First-principles data

At the r²SCAN level, HfNb2C2N (P3m1) shows a cell volume V of 68.80 Å³, a number of formula units Z of 1 and a volume per atom of 11.47 Å³.

According to PBEsol, zinc-blende gallium phosphide has a volume of the unit cell of 160.7 Å³, a number of formula units Z of 4 and a volume per atom of 20.09 Å³.

According to MACE-MPA-0 (machine-learned potential), the lead bismuth oxide PbBi<sub>2</sub>O<sub>6</sub> (P-31m) has a unit cell volume of 150.7 Å³ and a number of atoms in the cell of 9.

According to PET-MAD-S 1.6+D3(BJ) (machine-learned potential), BGa<sub>4</sub>InP<sub>6</sub> (P3m1) has a volume of the unit cell (Z = 1) of 232.1 Å³ and a volume per atom of 19.34 Å³.

At the LDA level, YNiCuZn intermetallic (R3m) shows a conventional cell volume (hexagonal axes) of 190.6 Å³ and a number of formula units Z of 3.

According to r²SCAN+rVV10, Mg3AgSb3 (P4/nmm) has a unit cell volume (14 atoms) of 351.3 Å³.

At the PBE level, CHfN<sub>5</sub>W<sub>5</sub> (P3m1) shows a unit cell volume of 126.7 Å³, a number of atoms in the cell of 12 and a volume per atom of 10.56 Å³.

At the PBEsol level, the europium niobium oxide EuNb<sub>2</sub>O<sub>6</sub> (P4/mmm) shows a unit cell volume of 121.6 Å³ and a number of atoms in the cell of 9.

According to r²SCAN+D4, AuBi4Te2 (R3m) has a volume of the unit cell (hexagonal axes, 21 atoms) of 650.6 Å³.

According to r²SCAN, Cu3VSe4 (I-42m) has a unit cell volume (16 atoms) of 331.8 Å³.

According to r²SCAN+rVV10, the rubidium lanthanum tin sulfide RbLaSnS<sub>4</sub> (P2<sub>1</sub>/m) has a unit cell volume (14 atoms) of 405.6 Å³.

According to PET-OMAD-S (machine-learned potential), ilmenite-type sodium niobate has a unit cell volume (hexagonal axes) of 386.8 Å³ and a number of atoms in the cell of 30.

According to PBEsol, K3Ag3P2 (R-3m) has a unit cell volume (hexagonal axes, 24 atoms) of 615.3 Å³ and a volume per atom of 25.64 Å³.

According to PET-MAD-S 1.6 (machine-learned potential), Mg3SSeTe (Cm) has a unit cell volume (Z = 2) of 326.8 Å³.

According to HSEsol, the calcium zinc aluminum silicide Ca<sub>2</sub>Zn<sub>4</sub>AlSi<sub>3</sub> (C222) has a conventional cell volume (20 atoms) of 357.6 Å³.

According to HSE06+D3, Be4TeS3 (Pm) has a volume of the conventional unit cell of 143.2 Å³ and a number of formula units Z of 1.

At the r²SCAN level, A15 triniobium tin shows a unit-cell volume of 149.1 Å³ and a number of formula units Z of 2.

At the PET-OMat-S (machine-learned potential) level, the gold gallium telluride AuGaTe<sub>2</sub> (I-42d) shows a unit-cell volume (16 atoms) of 500.2 Å³ and a volume per atom of 31.26 Å³.

At the SevenNet-l3i5 (machine-learned potential) level, SiSn (Pm-3m) shows a volume of the conventional unit cell (2 atoms) of 42.71 Å³.

At the r²SCAN level, the scandium lanthanum bismuth oxide Sc<sub>2</sub>LaBiO<sub>6</sub> (Cc) shows a volume of the unit cell (40 atoms) of 545.2 Å³.

At the r²SCAN+rVV10 level, GePt<sub>3</sub>Se<sub>5</sub> (Pm) shows a unit cell volume (72 atoms) of 1439 Å³ and a volume per atom of 19.98 Å³.

At the PBE level, the indium gallium oxide InGaO<sub>3</sub> (R32) shows a unit cell volume (hexagonal axes, 30 atoms) of 346.7 Å³.

At the PBE level, A15 tungsten shows a unit-cell volume (8 atoms) of 130.9 Å³.

At the r²SCAN level, the strontium bismuth tantalum oxide Sr<sub>2</sub>BiTaO<sub>6</sub> (C2/m) shows a unit cell volume (Z = 2) of 295.6 Å³.